First-principles data

[diffusion Monte Carlo on cohesion (with LDA's fixed nodes, against r2SCAN)] tetragonal carbon dioxide in #136: correction by diffusion Monte Carlo to the cohesive energy = -0.06 eV per atom